First-principles data

* La4ZrN5 (#79): r²SCAN states at the Fermi level 0.21 per eV per atom
* Pt2Sb (C2/m): r²SCAN states at the Fermi level 0.50 per eV per atom
* FeAu8 (I4/mmm): r²SCAN states at the Fermi level 0.40 per eV per atom
* La2Pd3AgSi4 (#115): r²SCAN states at the Fermi level 0.39 per eV per atom
* Sc4MgIr2Ga (#166): r²SCAN states at the Fermi level 0.53 per eV per atom
* Sc5Ni3 (#193): r²SCAN states at the Fermi level 0.94 per eV per atom
* Ba3Au3Zn8 (Immm): r²SCAN states at the Fermi level 0.44 per eV per atom
* La3RhSn5 (#189): r²SCAN states at the Fermi level 0.73 per eV per atom
* NbIr4Zn3 (#123): r²SCAN states at the Fermi level 0.21 per eV per atom
* Mg2CrRh3 (Cmmm): r²SCAN states at the Fermi level 0.36 per eV per atom
* Sc4BiSbTe2 (#10): r2SCAN+rVV10 states at the Fermi level 0.54 per eV per atom
* La5In3S (#2): r²SCAN states at the Fermi level 0.83 per eV per atom
* face-centered cubic palladium: r²SCAN states at the Fermi level 1.38 per eV per atom